Calculated properties

Ga3PtY [I4mm, #107] | r2SCAN | cell volume per atom: 18.8 Å³ per atom